First-principles data

Sc2Mo (C2/m) by DFT (r2SCAN) → unit cell volume (12 atoms) 253.2 Å³, volume per atom 21.10 Å³
beta-Ti by DFT (PBE) → unit-cell volume 34.47 Å³, number of atoms in the cell 2
Fe3MnBi4O12 (P1) by r²SCAN+U → unit cell volume 251.0 Å³, number of formula units Z 1
Ta10TiZr (C2/m) by hybrid DFT (HSE06) → conventional cell volume 441.2 Å³, number of formula units Z 2
ReW5Si (P4/nmm) by DFT (r2SCAN) → unit cell volume (14 atoms) 212.7 Å³
Nb2W (P-1) by HISS → volume of the conventional unit cell (Z = 2) 101.9 Å³
Mo4Ru3Nb2 (P-3m1) by hybrid DFT (HSE06) → volume of the conventional unit cell (9 atoms) 137.9 Å³, volume per atom 15.32 Å³
BaTl2Te2O8 (R-3m) by DFT (r2SCAN) → cell volume (hexagonal axes) 721.1 Å³, number of formula units Z 3, volume per atom 18.49 Å³